Computed values

K₂Mn₂C₁₂O₁₂·2H₂O (P2₁/c), neutral vacant hydrogen site, in the hydrogen-rich limit, 4e position at fractional coordinates 0.42, 0.25, 0.52
functional: r2SCAN+rVV10
defect formation energy without geometry optimisation: 2.46 eV
net magnetic moment change Δμ: 1 Bohr magnetons